Calculated properties

monoclinic AlSbP2Cl2 [P2/m]
functional: LAK
unit cell volume: 139.2 Å³
number of formula units Z: 1

Na3V3O8 [C2/m]
functional: r²SCAN+U
volume of the unit cell (Z = 2): 352.2 Å³